{"compound": "SrRh2Al8", "space_group": "Pbam", "method": "r2SCAN", "energy above hull [meV/atom]": 0.0, "cohesive energy [eV/atom]": 4.39, "states at Fermi level [per eV per atom]": 0.14, "unenhanced Sommerfeld coefficient [mJ/(mol K²)]": 3.7, "density [g/cm³]": 4.37}
{"compound": "CaAu11Ga", "space_group": "C2/m", "method": "r2SCAN", "energy above hull [meV/atom]": 19, "cohesive energy [eV/atom]": 3.50, "states at Fermi level [per eV per atom]": 0.26, "unenhanced Sommerfeld coefficient [mJ/(mol K²)]": 7.9, "density [g/cm³]": 15.42, "formation energy with spin-orbit coupling [eV/atom]": -0.228}
{"compound": "BaPtSbO6", "space_group": "P312", "method": "r2SCAN", "energy above hull [meV/atom]": 52, "cohesive energy [eV/atom]": 4.62, "states at Fermi level [per eV per atom]": 0.14, "unenhanced Sommerfeld coefficient [mJ/(mol K²)]": 2.88, "density [g/cm³]": 6.48, "formation energy with spin-orbit coupling [eV/atom]": -1.597}
{"compound": "V6MoRu", "space_group": "P4/mmm", "method": "r2SCAN", "energy above hull [meV/atom]": 17, "cohesive energy [eV/atom]": 5.20, "states at Fermi level [per eV per atom]": 0.93, "unenhanced Sommerfeld coefficient [mJ/(mol K²)]": 17.60, "density [g/cm³]": 7.76}
{"compound": "HfVInC", "space_group": "P-6m2", "method": "r2SCAN", "energy above hull [meV/atom]": 76, "cohesive energy [eV/atom]": 5.82, "states at Fermi level [per eV per atom]": 0.33, "unenhanced Sommerfeld coefficient [mJ/(mol K²)]": 3.08, "density [g/cm³]": 9.52, "formation energy with spin-orbit coupling [eV/atom]": -0.565}
{"compound": "YIrPtSi2", "space_group": "P4/nmm", "method": "r2SCAN", "energy above hull [meV/atom]": 0.0, "cohesive energy [eV/atom]": 6.45, "states at Fermi level [per eV per atom]": 0.28, "unenhanced Sommerfeld coefficient [mJ/(mol K²)]": 3.25, "density [g/cm³]": 10.54, "formation energy with spin-orbit coupling [eV/atom]": -1.189}
{"compound": "Ru2AlSn", "space_group": "P4/mmm", "method": "r2SCAN", "energy above hull [meV/atom]": 28, "cohesive energy [eV/atom]": 5.25, "states at Fermi level [per eV per atom]": 0.34, "unenhanced Sommerfeld coefficient [mJ/(mol K²)]": 3.24, "density [g/cm³]": 9.77, "formation energy with spin-orbit coupling [eV/atom]": -0.387}
{"compound": "Ba5SrAg2", "space_group": "Immm", "method": "r2SCAN", "energy above hull [meV/atom]": 52, "cohesive energy [eV/atom]": 2.31, "states at Fermi level [per eV per atom]": 0.88, "unenhanced Sommerfeld coefficient [mJ/(mol K²)]": 16.64, "density [g/cm³]": 3.99}
{"compound": "VPd12Zn3", "space_group": "P4/mmm", "method": "r2SCAN", "energy above hull [meV/atom]": 37, "cohesive energy [eV/atom]": 3.96, "states at Fermi level [per eV per atom]": 0.93, "unenhanced Sommerfeld coefficient [mJ/(mol K²)]": 35.0, "density [g/cm³]": 10.9}
{"compound": "Ta3V8Au", "space_group": "P3m1", "method": "r2SCAN", "energy above hull [meV/atom]": 82, "cohesive energy [eV/atom]": 5.44, "states at Fermi level [per eV per atom]": 0.90, "unenhanced Sommerfeld coefficient [mJ/(mol K²)]": 25.3, "density [g/cm³]": 10.71, "formation energy with spin-orbit coupling [eV/atom]": -0.064}
{"compound": "La2Pd4P3", "space_group": "I-4m2", "method": "r2SCAN", "energy above hull [meV/atom]": 0.0, "cohesive energy [eV/atom]": 5.01, "states at Fermi level [per eV per atom]": 0.23, "unenhanced Sommerfeld coefficient [mJ/(mol K²)]": 4.86, "density [g/cm³]": 7.77}
{"compound": "Ag3O4", "space_group": "P21/c", "method": "r2SCAN", "energy above hull [meV/atom]": 45, "cohesive energy [eV/atom]": 2.95, "states at Fermi level [per eV per atom]": 0.38, "unenhanced Sommerfeld coefficient [mJ/(mol K²)]": 6.23, "density [g/cm³]": 7.04}
{"compound": "U2PH2S", "space_group": "P-3m1", "method": "r2SCAN", "energy above hull [meV/atom]": 0.0, "cohesive energy [eV/atom]": 4.86, "states at Fermi level [per eV per atom]": 0.32, "unenhanced Sommerfeld coefficient [mJ/(mol K²)]": 4.56, "density [g/cm³]": 9.42, "formation energy with spin-orbit coupling [eV/atom]": -1.209}
{"compound": "Y3Mg2", "space_group": "P4/mmm", "method": "r2SCAN", "energy above hull [meV/atom]": 8, "cohesive energy [eV/atom]": 3.24, "states at Fermi level [per eV per atom]": 0.96, "unenhanced Sommerfeld coefficient [mJ/(mol K²)]": 11.25, "density [g/cm³]": 3.61}
{"compound": "Hf3Pd2Zn4", "space_group": "C2/m", "method": "r2SCAN", "energy above hull [meV/atom]": 44, "cohesive energy [eV/atom]": 4.13, "states at Fermi level [per eV per atom]": 0.50, "unenhanced Sommerfeld coefficient [mJ/(mol K²)]": 10.62, "density [g/cm³]": 11.38, "formation energy with spin-orbit coupling [eV/atom]": -0.438}
{"compound": "Mg2Zr2C", "space_group": "R-3m", "method": "r2SCAN", "energy above hull [meV/atom]": 2, "cohesive energy [eV/atom]": 4.93, "states at Fermi level [per eV per atom]": 0.41, "unenhanced Sommerfeld coefficient [mJ/(mol K²)]": 4.85, "density [g/cm³]": 4.06}